Calculated properties

We ran r2SCAN + SOC on conduction electrons in Ca2PdP2O8 (C2/m) and found that its highest power factor over relaxation time (300 K) is 22 ×10¹⁰ W/(m K² s), its highest power factor over relaxation time (600 K) is 30 ×10¹⁰ W/(m K² s) and its highest power factor over relaxation time (900 K) is 34 ×10¹⁰ W/(m K² s). When hole carriers in Ba3AsN (C2/m) is calculated with r2SCAN + SOC, the highest power factor over relaxation time (300 K) is 8.3 ×10¹⁰ W/(m K² s), the highest power factor over relaxation time (600 K) is 18 ×10¹⁰ W/(m K² s) and the highest power factor over relaxation time (900 K) is 27 ×10¹⁰ W/(m K² s). When hole carriers in AlLiTe2 (I-42d) is calculated with HSE06 + SOC, the highest power factor over relaxation time (with a coefficient of at least 100 microvolt per K, 300 K) is 6.7 ×10¹⁰ W/(m K² s). We ran HSE06 + SOC on hole carriers in In2Zn3Te6 (R3) and found that its highest power factor over relaxation time (300 K) is 5.4 ×10¹⁰ W/(m K² s), its highest power factor over relaxation time (600 K) is 15 ×10¹⁰ W/(m K² s) and its highest power factor over relaxation time (900 K) is 25 ×10¹⁰ W/(m K² s). We ran HSE06 + SOC on conduction electrons in alpha-SnTe and found that its highest power factor over relaxation time (300 K) is 29 ×10¹⁰ W/(m K² s), its highest power factor over relaxation time (600 K) is 110 ×10¹⁰ W/(m K² s) and its highest power factor over relaxation time (900 K) is 230 ×10¹⁰ W/(m K² s). We ran r2SCAN + SOC on conduction electrons in NbLuO4 (P2/c) and found that its highest power factor over relaxation time (300 K) is 11 ×10¹⁰ W/(m K² s), its highest power factor over relaxation time (600 K) is 20 ×10¹⁰ W/(m K² s) and its highest power factor over relaxation time (900 K) is 24 ×10¹⁰ W/(m K² s). We ran r2SCAN + SOC on conduction electrons in Bi2Ir (P21/c) (remark: The undoped crystal's own electrons and holes change the coefficient by 10 μV/K or more up to 10¹⁹ per cm³ at 300 K, up to 10²⁰ at 600 K and up to 10²⁰ at 900 K, and the second set's often at heavier doping and lower temperature too. Those values, of which some even have their sign reversed, hang on the overlap, and on giving electrons and holes the same relaxation time. HSE06 gives these bands a gap of 0.07 eV) and found that its highest power factor over relaxation time (300 K) is 10 ×10¹⁰ W/(m K² s), its highest power factor over relaxation time (600 K) is 37 ×10¹⁰ W/(m K² s) and its highest power factor over relaxation time (900 K) is 62 ×10¹⁰ W/(m K² s). When hole carriers in leiteite ZnAs2O4 is calculated with r2SCAN + SOC, the highest power factor over relaxation time (300 K) is 12 ×10¹⁰ W/(m K² s), the highest power factor over relaxation time (600 K) is 20 ×10¹⁰ W/(m K² s) and the highest power factor over relaxation time (900 K) is 26 ×10¹⁰ W/(m K² s). We ran r2SCAN + SOC on holes in Bi2MoO6 (Cmce) (remark: The undoped crystal's own electrons and holes change the coefficient by 10 μV/K or more up to 10¹⁹ per cm³ at 600 K and up to 10²⁰ at 900 K, and the second set's often at heavier doping and lower temperature too. Those values, of which some even have their sign reversed, hang on the gap, and on giving electrons and holes the same relaxation time. r2SCAN usually makes a gap too narrow) and found that its highest power factor over relaxation time (300 K) is 29 ×10¹⁰ W/(m K² s), its highest power factor over relaxation time (600 K) is 46 ×10¹⁰ W/(m K² s) and its highest power factor over relaxation time (900 K) is 52 ×10¹⁰ W/(m K² s). When hole carriers in Bi2MgSrBa (Cmc21) is calculated with r2SCAN + SOC (remark: The undoped crystal's own electrons and holes change the coefficient by 10 μV/K or more up to 10¹⁹ per cm³ at 600 K and up to 10¹⁹ at 900 K, and the second set's often at heavier doping and lower temperature too. Those values, of which some even have their sign reversed, hang on the gap, and on giving electrons and holes the same relaxation time. r2SCAN usually makes a gap too narrow. HSE06 gives these bands a gap of 0.32 eV), the highest power factor over relaxation time (with a coefficient of at least 100 microvolt per K, 300 K) is 2.3 ×10¹⁰ W/(m K² s). When conduction electrons in SnZn2GeN4 (Pmn21) is calculated with HSE06 + SOC, the highest power factor over relaxation time (300 K) is 1.7 ×10¹⁰ W/(m K² s), the highest power factor over relaxation time (600 K) is 4.6 ×10¹⁰ W/(m K² s) and the highest power factor over relaxation time (900 K) is 8.3 ×10¹⁰ W/(m K² s). When conduction electrons in antiperovskite Sr3GeO (Pnma) is calculated with r2SCAN + SOC (remark: The undoped crystal's own electrons and holes change the coefficient by 10 μV/K or more up to 10¹⁸ per cm³ at 600 K and up to 10¹⁹ at 900 K, and the second set's often at heavier doping and lower temperature too. Those values hang on the gap, and on giving electrons and holes the same relaxation time. r2SCAN usually makes a gap too narrow. HSE06 gives these bands a gap of 0.70 eV), the highest power factor over relaxation time (300 K) is 4.6 ×10¹⁰ W/(m K² s), the highest power factor over relaxation time (600 K) is 13 ×10¹⁰ W/(m K² s) and the highest power factor over relaxation time (900 K) is 23 ×10¹⁰ W/(m K² s). We ran r2SCAN + SOC on conduction electrons in TeOF2 (P21) and found that its highest power factor over relaxation time (300 K) is 5.9 ×10¹⁰ W/(m K² s), its highest power factor over relaxation time (600 K) is 13 ×10¹⁰ W/(m K² s) and its highest power factor over relaxation time (900 K) is 18 ×10¹⁰ W/(m K² s). We ran r2SCAN + SOC on hole carriers in Ge5Te4Se (I4/mmm) (remark: The undoped crystal's own electrons and holes change the coefficient by 10 μV/K or more up to 10¹⁸ per cm³ at 300 K, up to 10¹⁹ at 600 K and up to 10²⁰ at 900 K, and the second set's often at heavier doping and lower temperature too. Those values hang on the gap, and on giving electrons and holes the same relaxation time. r2SCAN usually makes a gap too narrow. HSE06 gives these bands a gap of 0.25 eV) and found that its highest power factor over relaxation time (600 K) is 85 ×10¹⁰ W/(m K² s) and its highest power factor over relaxation time (900 K) is 130 ×10¹⁰ W/(m K² s). We ran HSE06 + SOC on conduction electrons in Hg4Te2SeS (I-42m) and found that its highest power factor over relaxation time (300 K) is 0.93 ×10¹⁰ W/(m K² s), its highest power factor over relaxation time (600 K) is 2.4 ×10¹⁰ W/(m K² s) and its highest power factor over relaxation time (900 K) is 4.5 ×10¹⁰ W/(m K² s). We ran r2SCAN + SOC on hole carriers in Ca5Te4Se (Immm) and found that its highest power factor over relaxation time (300 K) is 4.3 ×10¹⁰ W/(m K² s), its highest power factor over relaxation time (600 K) is 12 ×10¹⁰ W/(m K² s) and its highest power factor over relaxation time (900 K) is 20 ×10¹⁰ W/(m K² s).